{"compound": "Zn2SnSiAs3P", "space_group": "P1", "method": "PBEsol+U", "remark": "doubtful: it includes the strain energy of another functional's geometry", "E_mix (ref. Zn2SnSiAs4 and Zn2SnSiP4, both I-4) [meV per atom]": 2.727}